DFT results

VSnSe4 [C2/m, no. 12] / r²SCAN+D3(BJ) / density of states within about 0.4 eV of the Fermi energy: 0.392 states/eV per atom / spin polarization near EF: 59.21 % / maximum local spin moment: 1.376 μ_B
Sc4Rh2PdZn [R-3m, no. 166], neutral Vac_Zn, 32-atom supercell / r²SCAN+SOC / density of states within about 0.4 eV of the Fermi energy: 0.557 states/eV per atom